r2SCAN with the coupling to phonons predicts that ScCoB4 in Cmmm, orthorhombic (spin-orbit: if heavy) has a Sommerfeld coefficient γ (r2SCAN, SOC-corrected where applicable) of 4.81 mJ/(mol K²).

r2SCAN with the coupling to phonons gives ScZrMoTc3 in R3m, rhombohedral (spin-orbit: if heavy) a Sommerfeld coefficient γ (r2SCAN, SOC-corrected where applicable) of 23.10 mJ/(mol K²).